Rb2TiO3 (Cmce) / r2SCAN meta-GGA / C44: 10.5 GPa / C55: 17.7 GPa / C66: 10.8 GPa
V4Ge2C (Pbam) / r2SCAN meta-GGA / C11: 347 GPa / C12: 136 GPa / C13: 164 GPa / C22: 334 GPa / C23: 82.5 GPa / C33: 266 GPa
La4Rh3 (I-43d) / r2SCAN meta-GGA / C11: 93.6 GPa / C12: 44.4 GPa / C44: 13.6 GPa
BaCa2V2O8 (R-3) / r2SCAN meta-GGA / C11: 139 GPa / C12: 71.9 GPa / C13: 57.1 GPa / C33: 147 GPa / C44: 52.8 GPa / C14: -15.3 GPa